Compound	Space group	Theory	Result
Ba2Cu2ZrS5	C2/m	DFT-r2SCAN	Fröhlich polaron constant α of conduction electrons 1.71; electron polaron binding energy 45 meV; m*_pol (electron) 0.82 mₑ; hole polaron coupling constant (Froehlich alpha) 1.82; hole-polaron binding energy E_b 47 meV; hole polaron effective mass 1.0 mₑ
Ca₅FSb₃	I4/mcm, No. 140	r²SCAN+rVV10 and r²SCAN	Fröhlich polaron constant α of conduction electrons 1.27; electron polaron binding energy 30 meV; m*_pol (electron) 0.83 mₑ; hole polaron coupling constant (Froehlich alpha) 0.879; hole-polaron binding energy E_b 21 meV; hole polaron effective mass 0.39 mₑ
BaLa₂S₄ (barium lanthanum sulfide)	Pnma, No. 62	r²SCAN+rVV10 and r²SCAN	Fröhlich polaron constant α of conduction electrons 1.89; electron polaron binding energy 66 meV; m*_pol (electron) 0.96 mₑ; hole polaron coupling constant (Froehlich alpha) 2.89; hole-polaron binding energy E_b 102 meV; hole polaron effective mass 3.0 mₑ
CaTa2O6	Pnma	DFT-r2SCAN	Fröhlich polaron constant α of conduction electrons 3.44; electron polaron binding energy 279 meV; m*_pol (electron) 4.0 mₑ; hole polaron coupling constant (Froehlich alpha) 6.87; average energy of the polar longitudinal-optic modes 78 meV
CuZn₂InSe₄ (copper zinc indium selenide)	I-42m, No. 121	DFT-r2SCAN	Fröhlich polaron constant α of conduction electrons 0.218; electron polaron binding energy 6.0 meV; m*_pol (electron) 0.091 mₑ; hole polaron coupling constant (Froehlich alpha) 0.583; hole-polaron binding energy E_b 16 meV
Ag₂CdSnS₄ (silver cadmium tin sulfide)	Pmn2₁, No. 31	r²SCAN+rVV10 and r²SCAN	Fröhlich polaron constant α of conduction electrons 0.354; electron polaron binding energy 11 meV; m*_pol (electron) 0.14 mₑ; hole polaron coupling constant (Froehlich alpha) 0.819; hole-polaron binding energy E_b 26 meV; average energy of the polar longitudinal-optic modes 31 meV
CuZn₂AlSe₄ (copper zinc aluminum selenide)	I-42m, No. 121	DFT-r2SCAN	Fröhlich polaron constant α of conduction electrons 0.319; electron polaron binding energy 10 meV; m*_pol (electron) 0.15 mₑ; hole polaron coupling constant (Froehlich alpha) 0.726; hole-polaron binding energy E_b 24 meV; average energy of the polar longitudinal-optic modes 33 meV
C8H12FeK2N12	R-3	r²SCAN+rVV10 and r²SCAN	Fröhlich polaron constant α of conduction electrons 11.5; hole polaron coupling constant (Froehlich alpha) 15.4; average energy of the polar longitudinal-optic modes 37 meV
BaMg₂Bi₂ intermetallic	P-3m1, No. 164	r²SCAN+rVV10 and r²SCAN	Fröhlich polaron constant α of conduction electrons 0.614; electron polaron binding energy 12 meV; m*_pol (electron) 0.37 mₑ; hole polaron coupling constant (Froehlich alpha) 0.511; hole-polaron binding energy E_b 9.7 meV; hole polaron effective mass 0.36 mₑ
TiP2Se6	R3	r²SCAN+rVV10 and r²SCAN	Fröhlich polaron constant α of conduction electrons 0.979; electron polaron binding energy 32 meV; m*_pol (electron) 2.8 mₑ; average energy of the polar longitudinal-optic modes 32 meV
Ag₄Ba₄Si₂Te₉	Pbam, No. 55	r²SCAN+rVV10 and r²SCAN	Fröhlich polaron constant α of conduction electrons 0.835; electron polaron binding energy 12 meV; m*_pol (electron) 0.40 mₑ; hole polaron coupling constant (Froehlich alpha) 0.767; hole-polaron binding energy E_b 11 meV; hole polaron effective mass 0.35 mₑ
La₂GaAlO₆ (lanthanum gallium aluminum oxide)	C2/m, No. 12	DFT-r2SCAN	Fröhlich polaron constant α of conduction electrons 2.27; electron polaron binding energy 161 meV; m*_pol (electron) 1.1 mₑ; average energy of the polar longitudinal-optic modes 69 meV
RhVO₄ (rhodium vanadium oxide)	Cmcm, No. 63	DFT-r2SCAN	Fröhlich polaron constant α of conduction electrons 0.668; electron polaron binding energy 64 meV; hole polaron coupling constant (Froehlich alpha) 0.654; hole-polaron binding energy E_b 62 meV; average energy of the polar longitudinal-optic modes 93 meV
B₂Mg₂O₅	P2₁/c, No. 14	DFT-r2SCAN	Fröhlich polaron constant α of conduction electrons 2.05; electron polaron binding energy 179 meV; m*_pol (electron) 0.72 mₑ; average energy of the polar longitudinal-optic modes 85 meV
AgCaFSe	P4/nmm, No. 129	DFT-r2SCAN	Fröhlich polaron constant α of conduction electrons 1.70; electron polaron binding energy 48 meV; m*_pol (electron) 0.41 mₑ; average energy of the polar longitudinal-optic modes 27 meV
K₂Te (potassium telluride)	Fm-3m, No. 225	r²SCAN+rVV10 and r²SCAN	Fröhlich polaron constant α of conduction electrons 1.89; electron polaron binding energy 35 meV; m*_pol (electron) 0.44 mₑ; average energy of the polar longitudinal-optic modes 18 meV
Cu₂HfSe₃ (copper hafnium selenide)	C2/m, No. 12	DFT-r2SCAN	Fröhlich polaron constant α of conduction electrons 0.776; electron polaron binding energy 17 meV; m*_pol (electron) 0.96 mₑ; average energy of the polar longitudinal-optic modes 21 meV
Li2GeO3	Cmc21	DFT-r2SCAN	Fröhlich polaron constant α of conduction electrons 1.83; electron polaron binding energy 155 meV; m*_pol (electron) 0.76 mₑ; hole polaron coupling constant (Froehlich alpha) 4.72; hole-polaron binding energy E_b 419 meV; hole polaron effective mass 16 mₑ
delta-AlLiO₂	-	DFT-r2SCAN	Fröhlich polaron constant α of conduction electrons 2.18; electron polaron binding energy 210 meV; m*_pol (electron) 0.71 mₑ; hole polaron coupling constant (Froehlich alpha) 4.36; hole-polaron binding energy E_b 427 meV; hole polaron effective mass 7.7 mₑ
YAg₂BiS₄ (yttrium silver bismuth sulfide)	P2/m, No. 10	DFT-r2SCAN	Fröhlich polaron constant α of conduction electrons 0.911; electron polaron binding energy 23 meV; m*_pol (electron) 0.29 mₑ; hole polaron coupling constant (Froehlich alpha) 1.04; hole-polaron binding energy E_b 27 meV; hole polaron effective mass 0.34 mₑ
RbF·H₂O	Pnma, No. 62	DFT-r2SCAN	Fröhlich polaron constant α of conduction electrons 4.88; electron polaron binding energy 182 meV; m*_pol (electron) 1.9 mₑ; hole polaron coupling constant (Froehlich alpha) 25.8; average energy of the polar longitudinal-optic modes 35 meV
AgCu₂PSe₄	I-42m, No. 121	DFT-r2SCAN	Fröhlich polaron constant α of conduction electrons 0.095; electron polaron binding energy 2.1 meV; m*_pol (electron) 0.096 mₑ; hole polaron coupling constant (Froehlich alpha) 0.184; hole-polaron binding energy E_b 4.1 meV; average energy of the polar longitudinal-optic modes 23 meV
In(TeO3)F	P21/c	r²SCAN+rVV10 and r²SCAN	Fröhlich polaron constant α of conduction electrons 3.13; electron polaron binding energy 180 meV; m*_pol (electron) 2.4 mₑ; hole polaron coupling constant (Froehlich alpha) 6.07; average energy of the polar longitudinal-optic modes 55 meV
BKN₂Na₂	I4/mmm, No. 139	DFT-r2SCAN	Fröhlich polaron constant α of conduction electrons 2.87; electron polaron binding energy 113 meV; m*_pol (electron) 0.80 mₑ; hole polaron coupling constant (Froehlich alpha) 7.19; average energy of the polar longitudinal-optic modes 38 meV
Y2MoO3(SeO3)3	P-1	DFT-r2SCAN	Fröhlich polaron constant α of conduction electrons 6.93; hole polaron coupling constant (Froehlich alpha) 5.66; average energy of the polar longitudinal-optic modes 62 meV
Ruddlesden-Popper Ba₂O₄Zr	I4/mmm, No. 139	DFT-r2SCAN	Fröhlich polaron constant α of conduction electrons 2.77; electron polaron binding energy 174 meV; hole polaron coupling constant (Froehlich alpha) 4.58; hole-polaron binding energy E_b 293 meV; average energy of the polar longitudinal-optic modes 60 meV
BaF₈O₂V₂	P-1, No. 2	r²SCAN+rVV10 and r²SCAN	Fröhlich polaron constant α of conduction electrons 13.4; hole polaron coupling constant (Froehlich alpha) 13.1; average energy of the polar longitudinal-optic modes 38 meV
Ga₂MoO₆ (gallium molybdenum oxide)	P4₂/mnm, No. 136	DFT-r2SCAN	Fröhlich polaron constant α of conduction electrons 1.97; electron polaron binding energy 141 meV; m*_pol (electron) 1.1 mₑ; hole polaron coupling constant (Froehlich alpha) 2.86; hole-polaron binding energy E_b 211 meV; hole polaron effective mass 3.2 mₑ
MgTiN₂ (magnesium titanium nitride)	Pnma, No. 62	DFT-r2SCAN	Fröhlich polaron constant α of conduction electrons 1.52; electron polaron binding energy 107 meV; m*_pol (electron) 1.1 mₑ; hole polaron coupling constant (Froehlich alpha) 1.06; hole-polaron binding energy E_b 74 meV; hole polaron effective mass 0.51 mₑ
Rb₂S₃ (rubidium sulfide)	Cmc2₁, No. 36	r²SCAN+rVV10 and r²SCAN	Fröhlich polaron constant α of conduction electrons 2.78; electron polaron binding energy 55 meV; m*_pol (electron) 1.3 mₑ; hole polaron coupling constant (Froehlich alpha) 5.70; average energy of the polar longitudinal-optic modes 19 meV
BaF₁₂P₂	P1, No. 1	r²SCAN+rVV10 and r²SCAN	Fröhlich polaron constant α of conduction electrons 5.43; electron polaron binding energy 215 meV; hole polaron coupling constant (Froehlich alpha) 30.7; average energy of the polar longitudinal-optic modes 36 meV
BaBPO5	P3221	DFT-r2SCAN	Fröhlich polaron constant α of conduction electrons 2.82; electron polaron binding energy 162 meV; m*_pol (electron) 0.88 mₑ; hole polaron coupling constant (Froehlich alpha) 5.82; average energy of the polar longitudinal-optic modes 55 meV